First-principles data

Formula, Symmetry, System, Theory, Formation energy of interstitial H⁺ at the valence-band top [eV]
zinc-blende indium arsenide, F4̄3m, hydrogen interstitial, "r²SCAN, against HSE06's band edges", 1.14